Computed values

r2SCAN predicts that ZrCoGa in P-62m has a zirconium 4d density of states at the Fermi energy per eV per zirconium atom of 0.54, a cobalt 3d density of states at the Fermi energy per eV per cobalt atom of 0.48, a gallium 4s density of states at the Fermi energy per eV per gallium atom of 0.011 and a gallium 4p density of states at the Fermi energy per eV per gallium atom of 0.29.
r2SCAN predicts that Ti8C4N in R-3m has a reflectivity for light of wavelength 450 nm of 40 %, a reflectivity for light of wavelength 550 nm of 42 %, a reflectivity for light of wavelength 633 nm of 50 % and a reflectivity for light of wavelength 650 nm of 52 %.